Calculated properties

With band alignment (HSE06, as a correction to r²SCAN+rVV10), we obtain for the (010) surface of Mg<sub>3</sub>Te<sub>2</sub>Se in Cc (against: InP) an electron injection barrier from InP at the most stable face (HSE06) of 0.94 eV, a hybrid-functional (HSE06) hole barrier ΔE<sub>v</sub> from InP for the most stable surface of 0.84 eV and a lower of the HSE06 electron and hole injection barriers from InP of 0.84 eV.